Calculated properties

- Pd<sub>4</sub>Cu<sub>3</sub>In (P4/mmm, no. 123): r2SCAN density of states at the Fermi level 0.24 per eV per atom